First-principles data

| formula | symmetry | theory | remark | mean electron mass [electron masses] |
|---|---|---|---|---|
| triclinic C9H6Br3N | P-1, triclinic | r2SCAN+rVV10 | - | 5.70 |
| rhombohedral Zn3Hg2Be2Te7 | R3m, rhombohedral | r2SCAN meta-GGA | - | 0.10 |
| tetragonal CsClF | I4/mmm, tetragonal | DFT (PBEsol) | - | 2.07 |
| orthorhombic C16H18O2 | Fdd2, orthorhombic | r2SCAN+rVV10 | - | 5.50 |
| triclinic Ba4Si3GeO12 | P1, triclinic | DFT (PBEsol) | - | 0.48 |
| Na3U2VSe6 | C2/m | r2SCAN meta-GGA | - | 8.30 |
| Cu2ZnF6 | Pnnm | r2SCAN meta-GGA | - | 33.00 |
| Y2BiIrO8 | Cmmm | r2SCAN meta-GGA | - | 7.00 |
| monoclinic AlRbTe2 | C2/c, monoclinic | mBEEF | doubtful: it relaxed to a cell whose proportions differ from the given one's by over 8% | 0.82 |
| monoclinic Cs4H4SeS3 | Cm, monoclinic | r2SCAN+D3(BJ)-ATM | - | 0.41 |
| half-Heusler LiAlSn | F-43m | r2SCAN meta-GGA | - | 0.33 |
| trigonal WPbBaO6 | P312, trigonal | DFT (PBEsol) | - | 0.45 |
| tetragonal AuCa8Sb5 | I-4, tetragonal | r2SCAN+rVV10 | - | 1.50 |
| Ga4AlP5 | R3m | DFT (PBEsol) | - | 0.38 |
| tetragonal CdCu2SiSe4 | I-42m, tetragonal | DFT-LDA | - | 0.05 |
| rhombohedral KSn2As3O12 | R-3c, rhombohedral | r2SCAN meta-GGA | - | 0.35 |